Computed values

trigonal Pd₂S (space group P-3m1) | DFT (r2SCAN) | volume of the unit cell (Z = 1) 47.19 Å³ | volume per atom 15.73 Å³